Simulation summary

* tetragonal Rb5AuI4 (space group I4/mmm), +1.5% isotropic strain within the (001) plane: r²SCAN strain normal to the (001) plane -0.285 %
* a-B–C–H (15 at.% B, 61 at.% C and 24 at.% H, 2.814 g/cm3): r2SCAN+rVV10 (remark: a learned potential made the glass; the glass is under strong stress) Cahill-Pohl minimum thermal conductivity at 300 K 2.0 W/(m K), Cahill-Pohl minimum thermal conductivity at high temperature 5.8 W/(m K), longitudinal speed of sound 14.9 km/s, transverse speed of sound 8.70 km/s
* CaPd3As2 (space group C2/m): r²SCAN mean Bader basin volume (Ca) 13.6 Å³, mean Bader basin volume (Pd) 18.5 Å³, mean Bader basin volume (As) 19.5 Å³
* monoclinic Mg2MnTe3(010) surface (space group Cc), top layer Mg2Te2, then MgMnTe2, from the bulk band edges: HSE surface ionization energy 6.25 eV
* cubic Rb4Pa3US12 (space group Im-3m): r2SCAN+rVV10 magnetic moment 0.00 μB per atom
* monoclinic PtSnSe4 (space group C2/m): r2SCAN and r2SCAN+rVV10 highest polar longitudinal frequency 235 cm-1
* monoclinic MgV2O6 (space group C2/m), point defect H_O (2-fold site), 1/36 substitution: N12 net spin moment of the cell 1 μB, largest spin moment on one atom 0.801 μB
* orthorhombic La8PdIn2 (space group Immm): r²SCAN mean Bader charge (La) 0.69 e, mean Bader charge (Pd) -2.03 e, mean Bader charge (In) -1.75 e
* monoclinic Hf3PtC2 (space group C2/m): r²SCAN shear modulus 91 GPa, Young's modulus 238 GPa
* hexagonal Ag2PtMoTe6 (space group P-6): r2SCAN+rVV10 density 8.14 g/cm³, energy above competing phases 67 meV/atom, cohesive energy 3.53 eV/atom, states at Fermi level 0.51 per eV per atom
* La2Mo3O12 (space group C2/c): r²SCAN highest phonon frequency 952 cm-1, highest longitudinal phonon frequency at gamma 952 cm-1, mean phonon frequency 367 cm-1, Debye temperature of the mean phonon frequency 703 K, widest phonon gap 291 cm-1, zero point energy 68.2 meV/atom
* hexagonal CdSe(10-10)/SrCaSi(001) interface: r2SCAN+rVV10 work of separation 1.16 J/m², shortest distance across 2.50 Å, interface dipole 1.88 eV